Computed values

Task: estimate the PET-OMAD-S+D3(BJ) (machine-learned potential) result for ordered CsBa0.5Sr0.5As0.5Sb0.5 (space group Pmm2, no. 25).
Answer: unit cell volume (6 atoms) 252.6 Å³ and volume per atom 42.09 Å³

Task: estimate the MACE-MPA-0 (machine-learned potential) result for Al2PSb (space group R-3m, no. 166).
Answer: unit-cell volume (hexagonal axes) 234.1 Å³, number of formula units Z 3 and volume per atom 19.50 Å³